{"formula": "ZnP (zinc phosphide)", "sg": "P-1", "case": "at 600 K", "xc": "r²SCAN", "cubic anharmonic force as a percentage of the harmonic force at classical thermal displacements": 29, "Γ_4ph as a percentage of Γ_total for heat-carrying phonons": 35, "coherence contribution to lattice thermal conductivity in percent": 5}
{"formula": "RbCr5Se8", "sg": "C2/m", "case": "at 600 K", "xc": "r²SCAN", "cubic anharmonic force as a percentage of the harmonic force at classical thermal displacements": 24, "Γ_4ph as a percentage of Γ_total for heat-carrying phonons": 23, "coherence contribution to lattice thermal conductivity in percent": 17}
{"formula": "ScTaP (scandium tantalum phosphide)", "sg": "Pnma", "case": "at 300 K", "xc": "r²SCAN", "cubic anharmonic force as a percentage of the harmonic force at classical thermal displacements": 12, "Γ_4ph as a percentage of Γ_total for heat-carrying phonons": 2, "coherence contribution to lattice thermal conductivity in percent": 1}
{"formula": "Ca3I3P", "sg": "I4_132", "case": "at 600 K", "xc": "r2SCAN+rVV10", "cubic anharmonic force as a percentage of the harmonic force at classical thermal displacements": 29, "Γ_4ph as a percentage of Γ_total for heat-carrying phonons": 12, "coherence contribution to lattice thermal conductivity in percent": 27}
{"formula": "α-BiBr", "sg": "C2/m", "case": "at 300 K", "xc": "r2SCAN+rVV10", "cubic anharmonic force as a percentage of the harmonic force at classical thermal displacements": 21, "Γ_4ph as a percentage of Γ_total for heat-carrying phonons": 18, "coherence contribution to lattice thermal conductivity in percent": 12}
{"formula": "Co2AlO4 (cobalt aluminum oxide)", "sg": "Imma", "case": "at 300 K", "xc": "r2SCAN+U", "cubic anharmonic force as a percentage of the harmonic force at classical thermal displacements": 14, "Γ_4ph as a percentage of Γ_total for heat-carrying phonons": 2, "coherence contribution to lattice thermal conductivity in percent": 1}
{"formula": "AsCuIn2Te2", "sg": "I-4m2", "case": "at 600 K", "xc": "r2SCAN+rVV10", "cubic anharmonic force as a percentage of the harmonic force at classical thermal displacements": 29, "Γ_4ph as a percentage of Γ_total for heat-carrying phonons": 28, "coherence contribution to lattice thermal conductivity in percent": 3}
{"formula": "Ga2SSi", "sg": "I-42d", "case": "at 600 K", "xc": "r²SCAN", "cubic anharmonic force as a percentage of the harmonic force at classical thermal displacements": 24, "Γ_4ph as a percentage of Γ_total for heat-carrying phonons": 17, "coherence contribution to lattice thermal conductivity in percent": 4}
{"formula": "AlHO4Sr3", "sg": "I4/mcm", "case": "at 300 K", "xc": "r²SCAN", "cubic anharmonic force as a percentage of the harmonic force at classical thermal displacements": 15, "Γ_4ph as a percentage of Γ_total for heat-carrying phonons": 24, "coherence contribution to lattice thermal conductivity in percent": 19}
{"formula": "Na3BaSr2Sb3", "sg": "Amm2", "case": "at 300 K", "xc": "r2SCAN+rVV10", "cubic anharmonic force as a percentage of the harmonic force at classical thermal displacements": 20, "Γ_4ph as a percentage of Γ_total for heat-carrying phonons": 8, "coherence contribution to lattice thermal conductivity in percent": 4}
{"formula": "BiRh3O6", "sg": "Cmmm", "case": "at 300 K", "xc": "r²SCAN", "cubic anharmonic force as a percentage of the harmonic force at classical thermal displacements": 12, "Γ_4ph as a percentage of Γ_total for heat-carrying phonons": 10, "coherence contribution to lattice thermal conductivity in percent": 1}
{"formula": "Fe-Co compound FeCo", "sg": "Fd-3m", "case": "at 300 K", "xc": "r²SCAN", "cubic anharmonic force as a percentage of the harmonic force at classical thermal displacements": 12, "Γ_4ph as a percentage of Γ_total for heat-carrying phonons": 21, "coherence contribution to lattice thermal conductivity in percent": 1}
{"formula": "BaCeN2 (barium cerium nitride)", "sg": "P6_3/mmc", "case": "at 300 K", "xc": "r²SCAN", "cubic anharmonic force as a percentage of the harmonic force at classical thermal displacements": 14, "Γ_4ph as a percentage of Γ_total for heat-carrying phonons": 9, "coherence contribution to lattice thermal conductivity in percent": 11}
{"formula": "CdInSbTe", "sg": "R3m", "case": "at 600 K", "xc": "r2SCAN+rVV10", "cubic anharmonic force as a percentage of the harmonic force at classical thermal displacements": 30, "Γ_4ph as a percentage of Γ_total for heat-carrying phonons": 37, "coherence contribution to lattice thermal conductivity in percent": 4}
{"formula": "Mn3SbTe3", "sg": "P6_3/m", "case": "at 300 K", "xc": "r2SCAN+rVV10", "cubic anharmonic force as a percentage of the harmonic force at classical thermal displacements": 26, "Γ_4ph as a percentage of Γ_total for heat-carrying phonons": 7, "coherence contribution to lattice thermal conductivity in percent": 9}
{"formula": "RbCrSe2 (rubidium chromium selenide)", "sg": "R3m", "case": "at 300 K", "xc": "r²SCAN", "cubic anharmonic force as a percentage of the harmonic force at classical thermal displacements": 17, "Γ_4ph as a percentage of Γ_total for heat-carrying phonons": 9, "coherence contribution to lattice thermal conductivity in percent": 1}
{"formula": "Ga2O3 (gallium oxide)", "sg": "Pbcn", "case": "at 300 K", "xc": "r²SCAN", "cubic anharmonic force as a percentage of the harmonic force at classical thermal displacements": 13, "Γ_4ph as a percentage of Γ_total for heat-carrying phonons": 4, "coherence contribution to lattice thermal conductivity in percent": 7}
{"formula": "Co2O5P", "sg": "C2/c", "case": "at 600 K", "xc": "r2SCAN+U", "cubic anharmonic force as a percentage of the harmonic force at classical thermal displacements": 20, "Γ_4ph as a percentage of Γ_total for heat-carrying phonons": 20, "coherence contribution to lattice thermal conductivity in percent": 22}
{"formula": "Ba2NbN3", "sg": "C2/c", "case": "at 300 K", "xc": "r²SCAN", "cubic anharmonic force as a percentage of the harmonic force at classical thermal displacements": 15, "Γ_4ph as a percentage of Γ_total for heat-carrying phonons": 9, "coherence contribution to lattice thermal conductivity in percent": 17}
{"formula": "AgO6ScSi2", "sg": "C2/c", "case": "at 600 K", "xc": "r²SCAN", "cubic anharmonic force as a percentage of the harmonic force at classical thermal displacements": 20, "Γ_4ph as a percentage of Γ_total for heat-carrying phonons": 26, "coherence contribution to lattice thermal conductivity in percent": 38}
{"formula": "hexagonal In2S4Zn", "sg": "P-3m1", "case": "at 300 K", "xc": "r2SCAN+rVV10", "cubic anharmonic force as a percentage of the harmonic force at classical thermal displacements": 20, "Γ_4ph as a percentage of Γ_total for heat-carrying phonons": 12, "coherence contribution to lattice thermal conductivity in percent": 3}
{"formula": "Ba2ScAlS5 (barium scandium aluminum sulfide)", "sg": "Cmc2_1", "case": "at 600 K", "xc": "r2SCAN+rVV10", "cubic anharmonic force as a percentage of the harmonic force at classical thermal displacements": 26, "Γ_4ph as a percentage of Γ_total for heat-carrying phonons": 12, "coherence contribution to lattice thermal conductivity in percent": 13}
{"formula": "Ti3W(PO4)6", "sg": "R3", "case": "at 300 K", "xc": "r²SCAN", "cubic anharmonic force as a percentage of the harmonic force at classical thermal displacements": 13}
{"formula": "CePdBi", "sg": "F-43m", "case": "at 600 K", "xc": "r2SCAN+rVV10", "cubic anharmonic force as a percentage of the harmonic force at classical thermal displacements": 25, "Γ_4ph as a percentage of Γ_total for heat-carrying phonons": 18, "coherence contribution to lattice thermal conductivity in percent": 3}
{"formula": "AlPSi", "sg": "P3m1", "case": "at 300 K", "xc": "r²SCAN", "cubic anharmonic force as a percentage of the harmonic force at classical thermal displacements": 15, "Γ_4ph as a percentage of Γ_total for heat-carrying phonons": 8, "coherence contribution to lattice thermal conductivity in percent": 0.00}
{"formula": "KYb3F10 (potassium ytterbium fluoride)", "sg": "Fm-3m", "case": "at 300 K", "xc": "r²SCAN", "cubic anharmonic force as a percentage of the harmonic force at classical thermal displacements": 18, "Γ_4ph as a percentage of Γ_total for heat-carrying phonons": 12, "coherence contribution to lattice thermal conductivity in percent": 15}
{"formula": "Ag3NbTe4 (silver niobium telluride)", "sg": "P-43m", "case": "at 300 K", "xc": "r2SCAN+rVV10", "cubic anharmonic force as a percentage of the harmonic force at classical thermal displacements": 21, "Γ_4ph as a percentage of Γ_total for heat-carrying phonons": 29, "coherence contribution to lattice thermal conductivity in percent": 2}
{"formula": "β-CNb2", "case": "at 300 K", "xc": "r²SCAN", "cubic anharmonic force as a percentage of the harmonic force at classical thermal displacements": 12, "Γ_4ph as a percentage of Γ_total for heat-carrying phonons": 9, "coherence contribution to lattice thermal conductivity in percent": 0.00}
{"formula": "Sr3In2As4 (strontium indium arsenide)", "sg": "Pnnm", "case": "at 600 K", "xc": "r2SCAN+rVV10", "cubic anharmonic force as a percentage of the harmonic force at classical thermal displacements": 28, "Γ_4ph as a percentage of Γ_total for heat-carrying phonons": 15, "coherence contribution to lattice thermal conductivity in percent": 17}
{"formula": "CaCu2O4 (calcium copper oxide)", "sg": "Pmna", "case": "at 300 K", "xc": "r²SCAN", "cubic anharmonic force as a percentage of the harmonic force at classical thermal displacements": 16, "Γ_4ph as a percentage of Γ_total for heat-carrying phonons": 4, "coherence contribution to lattice thermal conductivity in percent": 3}
{"formula": "BaPr2ZnO5 (barium praseodymium zinc oxide)", "sg": "I4/mcm", "case": "at 600 K", "xc": "r²SCAN", "cubic anharmonic force as a percentage of the harmonic force at classical thermal displacements": 22, "Γ_4ph as a percentage of Γ_total for heat-carrying phonons": 17, "coherence contribution to lattice thermal conductivity in percent": 35}
{"formula": "CaMgGe2O6", "sg": "C2/c", "case": "at 600 K", "xc": "r²SCAN", "cubic anharmonic force as a percentage of the harmonic force at classical thermal displacements": 21, "Γ_4ph as a percentage of Γ_total for heat-carrying phonons": 18, "coherence contribution to lattice thermal conductivity in percent": 33}